Calculated properties

DFT (r2SCAN) run on rhombohedral Cs3NiGe5 in No. 155 finished: unit cell volume (hexagonal axes) = 832.7 Å³, number of atoms in the cell = 27
DFT (r2SCAN) run on orthorhombic TaTi3Si2Ge2 in No. 47 finished: unit cell volume (8 atoms) = 124.4 Å³
optPBE-vdW run on monoclinic Pb2SnSTeSe in No. 8 finished: unit cell volume = 740.8 Å³, number of formula units Z = 4
DFT (PBE) run on monoclinic RbSbB2O6 in No. 9 finished: unit cell volume (Z = 4) = 537.2 Å³, volume per atom = 13.43 Å³
DFT (r2SCAN) run on triclinic BaSiO3 in No. 2 finished: unit cell volume (Z = 6) = 486.9 Å³
SevenNet-0 (machine-learned potential) run on orthorhombic MoP2 in No. 36 finished: unit cell volume = 178.7 Å³, number of atoms in the cell = 12, volume per atom = 14.89 Å³
r2SCAN+rVV10 run on cubic (NH4)2TcCl6 in No. 225 finished: unit cell volume = 931.6 Å³, number of formula units Z = 4
DFT (r2SCAN) run on γ-TiCu in No. 129 finished: unit cell volume (4 atoms) = 56.40 Å³